Crystal & Space group & System & Theory & Result \\
\hline
SrTe & P6$_{3}$/mmc, No. 194 & - & r2SCAN+SOC & VB spin splitting 0.00 meV; spin-splitting parameter α of the valence band 0.00 eV Å; conduction-band spin splitting 0.00 meV; spin-splitting parameter α of the conduction band 0.00 eV Å \\
Ga$_{3}$AlSeTe$_{3}$S$_{2}$ & Cm, No. 8 & - & DFT-r2SCAN & average distance from Te to its 2 nearest neighbors 2.597 angstrom; average distance from S to its 2 nearest neighbors 2.357 angstrom \\
sodalite-type Sr$_{4}$Al$_{6}$WO$_{16}$ & I-43m, No. 217 & - & DFT-r2SCAN & average Bader volume of Sr 18.7 Å3; average Bader volume of Al 3.5 Å3; average Bader volume of W 12.3 Å3; average Bader volume of O 19.8 Å3 \\
Na$_{2}$LiInI$_{6}$ & R3, No. 146 & - & r2SCAN+rVV10 & avg. Bader charge (Na) 0.86 e; avg. Bader charge (Li) 0.91 e; avg. Bader charge (In) 1.24 e; avg. Bader charge (I) -0.64 e \\
Ga3Al13 & Amm2 & - & DFT-r2SCAN & bandwidth of hyperbolic dispersion 0.00 eV; mean imaginary dielectric constant ε₂ due to interband transitions at wavelengths of 800 to 2500 nm 57 \\
TiTaGaN & P-6m2, No. 187 & - & DFT-r2SCAN & average Bader volume of Ti 9.7 Å3; average Bader volume of Ta 14.1 Å3; average Bader volume of Ga 18.8 Å3; average Bader volume of N 10.5 Å3 \\
Ga2AlSb3 & I-4m2 & - & r2SCAN and r2SCAN+rVV10 & electronic contribution to the dielectric constant 13.2; ionic contribution to the dielectric constant 1.21; refractive index 3.63; birefringence 0.007; reflectivity below the band gap 0.322; α$_{el}$ 33.0 Å³ per formula unit \\
La$_{2}$CoHfO$_{6}$ & P2$_{1}$/c, No. 14 & at a temperature of 600 K & r2SCAN+U & phonon frequency below which 50% of the heat is carried for a grain size of 100 nm 59 cm-1; phonon frequency below which 90% of the heat is carried for a grain size of 100 nm 227 cm-1 \\